AgCrHfS4 (P2) / r²SCAN / mean Bader basin volume (Ag) 19.2 Å³ / mean Bader basin volume (Cr) 9.7 Å³ / mean Bader basin volume (Hf) 12.0 Å³ / mean Bader basin volume (S) 25.6 Å³
Na4Pm3YS8 (R-3m) / HSE06 (remark: 4f levels left out) / calculated band gap 3.10 eV
NbZnGa (Amm2) / r²SCAN / resistivity times mean free path along worst axis 35.0 ×10⁻¹⁶ Ω m²
RbK(OH)Cl (P21/m) / r²SCAN / energy above hull 19 meV/atom / cohesive energy 3.35 eV/atom / density 2.63 g/cm³